Simulation summary

Q: What does rSCAN give for CsLiCuAgBr4 (space group C2) (remark: doubtful: it includes the strain energy of another functional's geometry)?
A: The ΔE_mix vs. I222 CsLiCu2Br4 and I222 CsLiAg2Br4 is 1.739 meV per atom.